Simulation summary

PET-MAD-S 1.6 (machine-learned potential) predicts that MnRe3Ga4Si4 (I4mm) has an average volume per atom of 13.3 Å3/atom. r2SCAN+rVV10 gives C10H14O5 (P-1, No. 2) a 2p-projected electron count per C site in the occupied bands of 2.7, a centre of gravity of the occupied C 2p states with respect to the top of the valence band of -5.00 eV, a 1s-projected electron count per H site in the occupied bands of 0.7, a centre of gravity of the occupied H 1s states with respect to the top of the valence band of -5.23 eV, a 2p-projected electron count per O site in the occupied bands of 4.4 and a centre of gravity of the occupied O 2p states with respect to the top of the valence band of -3.73 eV. HSE06 hybrid DFT predicts that BaYZn3GaO7 (P6_3mc, No. 186) has a calculated smallest direct gap of 4.02 eV and a calculated Eg (with SOC) of 4.01 eV. r2SCAN meta-GGA predicts that the (10-10) surface plane of nickel niobium phosphide NiNbP2 (P6_3/mmc, No. 194) (thickness t = 11.6 Å) has a N(E) within ~0.2 eV of EF of 0.503 states/eV per atom.